Calculated properties

- BiSbTe$_3$ (space group R3m, rhombohedral), 2D form, 1 ML: PBE+D3 cleavage energy E$_{cl}$ 0.36 J/m²